r²SCAN gives CuInTiS3 [P21/m] an electron mass (along b) of 0.62 m_e, an electron mass (at 11° from [10−1]) of 1.1 m_e and an electron mass (at 5° from [101]) of 6.6 m_e.

r2SCAN+rVV10 gives Ba2ZnHfS5 [Cmc2_1] an electron mass (along a) of 0.24 m_e, an electron mass (along c) of 0.87 m_e and an electron mass (along b) of 3.1 m_e.

r2SCAN+rVV10 gives CsNaAg2Se2 [P-3m1] an electron mass (in the ab plane) of 0.091 m_e and an electron mass (along c) of 0.29 m_e.

r²SCAN gives MgCdIn4S8 [R3m] an electron mass (in the ab plane) of 0.17 m_e and an electron mass (along c) of 0.15 m_e.

r2SCAN+rVV10 gives Ba2OS [R-3m] an electron mass (in the ab plane) of 0.47 m_e and an electron mass (along c) of 0.51 m_e.

r2SCAN+U+rVV10 predicts that V3SBr6Cl [Cm] has an electron mass (at 7° from a) of 11 m_e, an electron mass (along b) of 17 m_e and an electron mass (at 7° from the normal to the ab plane) of 25 m_e.

r2SCAN+U predicts that Mn3(PO4)2 [P21/c] has an electron mass (along b) of 0.46 m_e, an electron mass (at 11° from c) of 0.48 m_e and an electron mass (at 11° from the normal to the bc plane) of 0.48 m_e.

r2SCAN+rVV10 predicts that urea phase I (carbamide) has an electron mass (in the ab plane) of 0.82 m_e and an electron mass (along c) of 0.70 m_e.

r2SCAN+U+rVV10 gives K3CaMn2Cl9 [P-3m1] an electron mass (in the ab plane) of 4.2 m_e and an electron mass (along c) of 31 m_e.

r2SCAN+U gives AlTaVO6 [P42nm] an electron mass (in the ab plane) of 8.7 m_e.

r2SCAN+U predicts that Rb4La3CeO8 [R-3m] has an electron mass (in the ab plane) of 0.76 m_e and an electron mass (along c) of 0.66 m_e.

r2SCAN+rVV10 gives Tl2ZrCl5F [I4mm] an electron mass (in the ab plane) of 1.3 m_e and an electron mass (along c) of 7.2 m_e.

r²SCAN predicts that Rb2Zn2OS2 [C2/m] has an electron mass (along b) of 0.26 m_e, an electron mass (at 5° from a) of 0.30 m_e and an electron mass (at 5° from the normal to the ab plane) of 0.33 m_e.

r2SCAN+rVV10 predicts that PdC10N2H10Cl4 [C2/m] has an electron mass (at 9° from c) of 1.9 m_e, an electron mass (along b) of 5.0 m_e and an electron mass (at 9° from the normal to the bc plane) of 6.3 m_e.

r2SCAN+rVV10 predicts that MgZrCl6 [P-31c] has an electron mass (in the ab plane) of 8.2 m_e and an electron mass (along c) of 21 m_e.

r²SCAN predicts that CoZr2S4 [Cm] has an electron mass (at 14° from the normal to the bc plane) of 0.38 m_e, an electron mass (along b) of 0.84 m_e and an electron mass (at 14° from c) of 1.1 m_e.

r2SCAN+rVV10 predicts that Ba2ZnCoO2Te2 [P3m1] has an electron mass (in the ab plane) of 3.4 m_e.

r2SCAN+rVV10 predicts that 1T-hafnium(IV) selenide [P-3m1] has an electron mass (in the ab plane) of 0.38 m_e and an electron mass (along c) of 1.8 m_e.

r²SCAN gives KAc2NbO6 [C2/m] an electron mass (along b) of 1.1 m_e, an electron mass (at 3° from [10−1]) of 2.8 m_e and an electron mass (at 18° from [101]) of 8.2 m_e.

r2SCAN+rVV10 gives Rb4AuICl2 [P2/m] an electron mass (along b) of 0.52 m_e, an electron mass (at 11° from [101]) of 0.94 m_e and an electron mass (at 11° from [10−1]) of 1.1 m_e.

r2SCAN+rVV10 gives La3SbSe6 [Cmc2_1] an electron mass (along b) of 0.88 m_e, an electron mass (along a) of 1.1 m_e and an electron mass (along c) of 1.3 m_e.

r2SCAN+rVV10 predicts that CsGdHgTe3 [Cmcm] has an electron mass (along a) of 0.22 m_e, an electron mass (along c) of 0.39 m_e and an electron mass (along b) of 0.76 m_e.

r2SCAN+U predicts that Y3MoO6 [R-3] has an electron mass (in the ab plane) of 0.56 m_e and an electron mass (along c) of 0.51 m_e.

r²SCAN predicts that Li2AcBS4 [I-42m] has an electron mass (in the ab plane) of 0.52 m_e and an electron mass (along c) of 0.36 m_e.